DFT results

Calculations on V2CoNi (P4/mmm) with r2SCAN+SOC yield a Ni orbital magnetic moment (spin quantization axis along c) of 0.016 μ_B, an orbital moment μL of Co for spins parallel to the a axis of 0.037 μ_B and an orbital moment μL of Ni for spins parallel to the a axis of 0.011 μ_B.